- Ni2PtZn [I-4m2, No. 119]: r2SCAN interband contribution to ε_2 at 0.5 eV 52, interband contribution to ε_2 at 0.75 eV 42, interband contribution to ε_2 at 1 eV 36, interband contribution to ε_2 at 1.25 eV 32, interband contribution to ε_2 at 1.5 eV 35, interband contribution to ε_2 at 2 eV 26
- (331)-oriented half-Heusler TaRhSn surface, Sn termination above Rh: r2SCAN WF 4.48 eV
- La2Bi [I4/mmm, No. 139], neutral Bi vacancy defect (Vac_Bi), bismuth-rich environment: r2SCAN+rVV10 formation energy before geometry optimization 4.36 eV, net magnetic moment change Δμ -4.3 μ_B
- CaInGa3 [Pmn21, No. 31]: r2SCAN ε_1 at 633 nm -8.0, dielectric loss factor ε″ at 633 nm wavelength 38
- AgInTeS [Cc, No. 9], Sn on the In site (Sn_In): r2SCAN+rVV10 with HSE06 band edges N_unpaired (q = +1) 0.00, N_unpaired (q = 0) 1, N_unpaired (q = -1) 0.00
- Ca2PtAuAl4 [Amm2, No. 38]: r2SCAN interband contribution to ε_2 at 0.5 eV 60, interband contribution to ε_2 at 0.75 eV 32, interband contribution to ε_2 at 1 eV 22, interband contribution to ε_2 at 1.25 eV 18, interband contribution to ε_2 at 1.5 eV 14, interband contribution to ε_2 at 2 eV 14
- MgGaSn4 [P21/c, No. 14]: r2SCAN nearest-neighbour Ga–Sn distance 2.90 Å, Sn–Sn nearest-neighbor distance 3.00 Å, nearest-neighbour Mg–Sn distance 3.04 Å
- Mg4PdPt2 [R-3m, No. 166]: r2SCAN V_zz at the Pd nucleus -0.33 ×10²¹ V/m², quadrupole asymmetry parameter for palladium 0.00, Pd NQCC (absolute value) 5.31 MHz, maximum palladium nuclear quadrupole resonance (NQR) frequency 1.59 MHz
- (110)-oriented B2 YCd surface [Pm-3m, No. 221], YCd termination above YCd: r2SCAN WF 3.68 eV
- Ba6AuIn [R-3]: r2SCAN (remark: metallic, and in good metals electrons carry most of the heat) K/G 2.08, v_l 2.14 km/s, S-wave velocity V_S 1.16 km/s, average sound velocity 1.29 km/s, Debye temperature θ_D 100 K, theoretical minimum κ_L 0.17 W/mK
- La(111) on Nb2O5(100) (B-type pentoxide structure): r2SCAN+rVV10 (remark: this method failed its lab check) W_sep 2.63 J/m², adhesion energy W_ad (capped at twice the metal's surface energy) 1.70 J/m², Young–Dupré contact angle 0 °
- HfZrNi2Cu2Al2 [P-3m1], 2 + 2 superlattice: PET-OMat-S (machine-learned potential) E_f -0.50 eV/atom